First-principles data

Crystal, Symmetry, System, Method, Result
orthorhombic MgMo2O4, Ima2, -, r²SCAN+U, largest local moment 1.74 μ_B; volume magnetization μ0M 0.00 T; min(E_non-FM) − EFM -211.9 meV per magnetic atom
P42/mnm FeF2(110) on P42/mnm SnO2(110), -, -, r²SCAN+rVV10, ideal work of separation 2.35 J/m2; d_min (film–substrate) 1.92 Å; interface dipole (ID) -1.63 eV
monoclinic C14H7N3O6, P2/c, -, r²SCAN+rVV10, formation energy per atom -0.15 eV/atom
tetragonal YZr2Rh3, P4/mmm, -, DFT-r2SCAN, unscreened plasma energy of the conduction electrons 5.29 eV; smallest principal value of unscreened ħω_p 5.07 eV; energy of the lowest plasmon mode 11.41 eV; −ε1/ε2 at 633 nm 0.06; total solar absorptance of an opaque surface 44 %; light transmittance τv of a 10 nm layer 36 %
hexagonal DyZn5, P6/mmm, "(10-11)-oriented surface, outermost layer a half layer of Zn, subsurface Zn and DyZn2", DFT-r2SCAN, γ_surf 1.38 J/m2
triclinic C16H15AgN4O3S, P-1, -, r²SCAN+rVV10, elastic constant C11 28.9 GPa; elastic constant C12 9.0 GPa; elastic constant C13 8.8 GPa; elastic constant C22 12.9 GPa; elastic constant C23 8.9 GPa; elastic constant C33 17.5 GPa
cubic Zr3Zn3C, Fd-3m, -, DFT-r2SCAN, room-temperature resistivity 230.0 μΩ·cm
Li6MoN4, P42/nmc, holes, HSE06 with spin–orbit coupling, thermopower S with 1e+18 carriers/cm³ at 900 K 786 μV K⁻¹; thermopower S with 1e+19 carriers/cm³ at 900 K 588 μV K⁻¹; thermopower S with 1e+20 carriers/cm³ at 900 K 391 μV K⁻¹; thermopower S with 1e+21 carriers/cm³ at 900 K 207 μV K⁻¹